First-principles data

compound & space group & functional & result \\
\hline
In3 S4 Zn1 & P3m1, trigonal & r2SCAN+rVV10 & unit-cell volume (Z = 1) 200.6 Å³ \\
InGa2PSb2 & I-4m2 & hybrid DFT (HSE06) & unit-cell volume (12 atoms) 332.6 Å³ \\